## L21 Co2MnSi, (110) surface, Co2MnSi termination above Co2MnSi
r²SCAN results
change in distance of the outermost Co atoms from the slab midplane on relaxation: 0.00 Å
change in distance of the outermost Mn atoms from the slab midplane on relaxation: 0.07 Å
change in distance of the outermost Si atoms from the slab midplane on relaxation: -0.09 Å